First-principles data

When ordered PbSe0.5Te0.5 (space group P4/nmm) (+2.4% biaxial strain in the (001) plane, other dimensions held) is calculated with PET-OMat-S (machine-learned potential), the lowest optical phonon frequency at Γ (imaginary shown as negative) is -58.88 cm-1.
We ran r²SCAN on Ba7Ir12B12 (space group R-3m) and found that its number of interstitial electrons per formula unit is 0.33.
We ran r²SCAN on a dilute Si solute in ThPtGa (space group P-62m) (remark: it replaces Ga) and found that its solution energy at the solubility limit is 0.72 eV and its volume change is -1.4 Å³ per solute atom.
We ran r²SCAN on Ti3OsIr (space group I4mm) and found that its magnetic moment per atom is 0.0 Bohr magnetons per atom.
When Y_Hf in HfCrSi (space group Pnma) (1 in 8) is calculated with r²SCAN, the a is 6.730 Å, the unit-cell parameter b is 3.457 Å, the unit-cell parameter c is 7.881 Å, the mean distance between the dopant and its 5 nearest neighbours is 2.751 Å and the per-atom volume change ΔV/V0 is 2.028 %.
When BaAg2MgF6 (space group P2_1/c) is calculated with r²SCAN, the mean Bader effective charge QB of Ag is 0.76 e, the mean Bader effective charge QB of Ba is 1.70 e, the mean Bader effective charge QB of Mg is 1.79 e and the mean Bader effective charge QB of F is -0.83 e.
When trigonal yttrium oxyfluoride is calculated with r²SCAN, the axial thermal expansivity (1/a)(da/dT) at 300 K is 9.6 ppm/K, the thermal expansion coefficient along the b axis at 300 K is 9.6 ppm/K and the linear thermal expansion coefficient along the c axis at 300 K is 15.8 ppm/K.
When Ni2PdTiO6 (space group R3) (at 300 K) is calculated with r2SCAN+U, the phonon thermal conductivity along the a axis is 15 W/(m K), the κL,b is 15 W/(m K) and the phonon thermal conductivity parallel to c is 15 W/(m K).
We ran r²SCAN on a dilute Y solute in Mn3IrGe (space group P213) (remark: it replaces Mn) and found that its solution energy at the solubility limit is 1.91 eV, its volume change is 11.3 Å³ per solute atom and its solute magnetic moment is -0.1 μ_B.
When a Cr3C(010)/tetragonal GeO2(101) stack is calculated with r2SCAN+rVV10 with HSE06 band edges (remark: this method failed a lab check: a barrier's change between two metals on one substrate), the barrier height ΦBn is 0.18 eV and the barrier height ΦBp is 3.57 eV.
When the O 1s core level of Sc6WO12 (space group R-3) is calculated with HSE06, the core-level binding energy referenced to the VBM is 526.25 eV.
We ran r2SCAN with HSE06 band edges on a film of PtSi on Si(110), with interfacial Ga (remark: this method failed its lab check) and found that its barrier height ΦBn is 0.70 eV and its barrier height ΦBp is 0.42 eV.